First-principles data

LuScC3N6 (Cm)
functional: PET-OMat-S (machine-learned potential)
unit cell volume (22 atoms): 257.2 Å³
volume per atom: 11.69 Å³